{"formula": "GdPSeS₃", "sg": "P2₁/m", "xc": "r²SCAN+rVV10", "exfoliation energy normalised by in-plane area [meV/Å²]": 15.5, "exfoliation energy per atom [meV atom⁻¹]": 54, "ionization potential (IP) of the isolated layer [eV]": 6.57, "monolayer electron affinity [eV]": 4.25, "out-of-plane distance between a layer's outermost nuclei [Å]": 5.34}
{"formula": "YFeSi₂", "sg": "P2₁/m", "xc": "r2SCAN", "formation energy from the elements [eV per atom]": -0.63}
{"formula": "orthorhombic antimony selenide", "sg": "Pnma", "case": "N incorporated on the Se sublattice (NSe), site 4c at 0.37 0.25 0.55, in the growth that favours it most", "xc": "r²SCAN+rVV10 with HSE06 band edges", "formation energy (EF = Eg/2) [eV]": 2.39}
{"formula": "Zr2N2S", "sg": "P63/mmc", "xc": "r2SCAN", "mh (∥ ab) [m_e]": 0.57, "c-axis hole effective mass [m_e]": 0.41}
{"formula": "LaBiCu₂O₂S₂", "sg": "P4mm", "case": "F incorporated on the O sublattice (FO), in the growth that favours it most", "xc": "r²SCAN with HSE06 band edges", "remark": "further charges may be stable", "formation energy (charge +1, Fermi level at VBM) [eV]": -0.04, "formation energy (charge 0, Fermi level at VBM) [eV]": 1.38}
{"formula": "cubic CeO₂(110)/cubic ZnS(110) heterostructure", "xc": "r²SCAN+rVV10 with HSE06 band edges", "ΔEv (film relative to the substrate) [eV]": -1.83, "ΔEc (film relative to the substrate) [eV]": -1.75}
{"formula": "Zn₂Mn₃O₈", "sg": "Pmn2₁", "xc": "HSE06", "calculated minimum direct band gap [eV]": 3.19}
{"formula": "Ti₆O₁₁", "sg": "P-1", "xc": "r²SCAN+U shifted to the HSE06 gap", "long-wavelength refractive index": 2.66, "ε_inf": 7.06, "index of refraction at 589 nm": 1.93, "double refraction at long wavelengths": 0.472, "refractive-index anisotropy at 589 nm": 0.830, "E_onset (direct absorption, α = 1/μm) [eV]": 0.95}
{"formula": "MgHfN₂", "sg": "R-3m", "xc": "r2SCAN", "average phonon frequency of the Mg atoms [1/cm]": 289, "average phonon frequency of the Hf atoms [1/cm]": 156, "average phonon frequency of the N atoms [1/cm]": 506}
{"formula": "BaCuAs", "sg": "P6₃/mmc", "xc": "r²SCAN + SOC", "remark": "The undoped crystal's own electrons and holes change the coefficient by 10 μV/K or more up to 10²⁰ per cm³ at 300 K, up to 10²⁰ at 600 K and up to 10²⁰ at 900 K, and the second set's often at heavier doping and lower temperature too. Those values, of which some even have their sign reversed, hang on the overlap, and on giving electrons and holes the same relaxation time. r2SCAN can close a real gap. HSE06 gives these bands a gap of 0.10 eV", "intrinsic electrical conductivity divided by the relaxation time at 300 K [×10¹⁸ per Ω m s]": 15, "intrinsic electrical conductivity divided by the relaxation time at 600 K [×10¹⁸ per Ω m s]": 18, "intrinsic electrical conductivity divided by the relaxation time at 900 K [×10¹⁸ per Ω m s]": 22}
{"formula": "Cs2SnGe", "sg": "P-42c", "case": "(001) surface", "xc": "r2SCAN", "surface ionization potential [eV]": 2.38}
{"formula": "Ca2PdAu3Zn4", "sg": "P-4m2", "xc": "r2SCAN", "electric field gradient (EFG) Vzz at calcium nuclei [×10²¹ V/m²]": 1.28, "EFG asymmetry (Ca)": 0.00, "Ca quadrupolar coupling magnitude [MHz]": 1.27, "highest pure quadrupole resonance frequency of calcium [MHz]": 0.271, "electric field gradient (EFG) Vzz at palladium nuclei [×10²¹ V/m²]": 4.03, "EFG asymmetry (Pd)": 0.00}
{"formula": "CuMnFeO₄", "sg": "P4₁22", "xc": "HSE06", "highest Fe on-site moment magnitude within atom-centered spheres [μ_B]": 4.00, "highest Mn on-site moment magnitude within atom-centered spheres [μ_B]": 2.92, "highest O on-site moment magnitude within atom-centered spheres [μ_B]": 0.24, "highest Cu on-site moment magnitude within atom-centered spheres [μ_B]": 0.22}
{"formula": "Ba₃Sr₅Ti₈O₂₄", "sg": "P4/mmm", "xc": "HSE06", "calculated band gap with SOC [eV]": 3.28}
{"formula": "GaAl₂P₃", "sg": "Pmn2₁", "xc": "PET-OMat-S (machine-learned potential)", "volume [A^3/atom]": 20.9}
{"formula": "AsRhF₆", "sg": "R-3", "xc": "RPA@r²SCAN", "remark": "doubtful: it includes the strain energy of another functional's geometry", "formation energy from the elements [eV per atom]": -1.72}